Simulation summary

barium hafnium oxide BaHf$_{15}$O$_{31}$ (#1); r2SCAN shifted to the HSE06 gap; refractive index at 589 nm (at 35° from a) 2.11; refractive index at 589 nm (nearly perpendicular to the ab plane) 2.12; refractive index at 589 nm (at 38° from b) 2.16
Co$_{2}$(OH)$_{3}$Cl (#12); r2SCAN+U shifted to the HSE06 gap; refractive index at 589 nm (at 48° from c) 1.75; refractive index at 589 nm (along b) 1.75; refractive index at 589 nm (at 20° from a) 1.77
ScInTeO6 (P312); r2SCAN shifted to the HSE06 gap; refractive index at 589 nm (across c) 2.00; refractive index at 589 nm (along c) 1.95
Cu$_{2}$OF$_{2}$ (#70); r2SCAN shifted to the HSE06 gap; refractive index at 589 nm (along a) 1.61; refractive index at 589 nm (along b) 1.80; refractive index at 589 nm (along c) 1.80
SrSnSi3O9 (P-6c2); r2SCAN shifted to the HSE06 gap; refractive index at 589 nm (across c) 1.64; refractive index at 589 nm (along c) 1.62
silver scandium telluride AgScTe$_{2}$ (#115); r2SCAN+rVV10 shifted to the HSE06 gap; refractive index at 589 nm (across c) 3.20; refractive index at 589 nm (along c) 2.91
C$_{12}$H$_{8}$Br$_{2}$CoN$_{4}$ (#58); r2SCAN+rVV10 shifted to the HSE06 gap; refractive index at 589 nm (along a) 1.93; refractive index at 589 nm (along b) 1.96; refractive index at 589 nm (along c) 1.64
strontium silver tin bromide SrAg$_{2}$SnBr$_{6}$ (#148); r2SCAN+rVV10 shifted to the HSE06 gap; refractive index at 589 nm (across c) 2.17; refractive index at 589 nm (along c) 2.21
BeSe$_{2}$O$_{5}$ (#2); r2SCAN+rVV10 shifted to the HSE06 gap; refractive index at 589 nm (at 13° from a) 1.76; refractive index at 589 nm (nearly perpendicular to the ab plane) 1.87; refractive index at 589 nm (at 31° from b) 1.99
Rb$_{2}$TlVOF$_{5}$ (#107); r2SCAN+U shifted to the HSE06 gap; refractive index at 589 nm (across c) 1.61; refractive index at 589 nm (along c) 1.75
C$_{28}$H$_{14}$Cl$_{2}$N$_{4}$ (#2); r2SCAN+rVV10 shifted to the HSE06 gap; refractive index at 589 nm (at 16° from a) 1.29; refractive index at 589 nm (at 40° from b) 2.52; refractive index at 589 nm (at 16° from c) 5.97
rubidium sodium thallium phosphide Rb$_{2}$NaTlP$_{2}$ (#72); r2SCAN+rVV10 shifted to the HSE06 gap; refractive index at 589 nm (along a) 3.34; refractive index at 589 nm (along b) 3.18; refractive index at 589 nm (along c) 3.60